Computed values

Crystal, Symmetry, Method, Remark, Result
CeCu2Ge2, I4/mmm, PBE, other calculations of this phase find no net moment, magnetic moment 0.61 μB per formula unit
SrMn2N2, P-3m1, r2SCAN, -, magnetic moment per formula unit 0.00 μB
Tm2O3, Ia-3, r2SCAN, 4f moments left out, magnetic moment 0.00 μB per formula unit
La2FeGaO6, R-3, PBEsol, other calculations of this phase find no net moment, magnetic moment per formula unit 4.98 μB
Pd13Au3, Amm2, r2SCAN, -, magnetic moment per formula unit 3.98 μB
KIr4Al3Sn, P4/nmm, r2SCAN+rVV10, -, net moment 0.00 μB/formula unit
YWC2, Pnma, PBE, -, magnetic moment 0.00 μB per formula unit
Sr2SnFeO6, Fm-3m, PBEsol, -, net magnetic moment 3.48 μB per formula unit
Rb4NiPtAs4, C2/m, HSE06, -, total magnetic moment per formula unit 0.00 μB
eta-Ti4Zn2N, -, r2SCAN, -, total magnetic moment 0.00 μB per formula unit
Ta2MoPd9, P4/mmm, PBEsol, doubtful; another spin order may be lower, magnetic moment per formula unit 3.86 μB
RhCu, P-6m2, PBEsol, -, total magnetic moment 0.30 μB/formula unit
NaCoMnF6, P42nm, r2SCAN, another spin order may be lower, net magnetisation per formula unit 7.00 μB
MoMn2B4, Immm, r2SCAN, -, net moment per formula unit 4.3 μB
ZrTa2Zn, P4/mmm, r2SCAN, -, net moment per formula unit 0.00 μB
RbNbCl6, C2/c, r2SCAN, -, total spin moment per formula unit 0.00 μB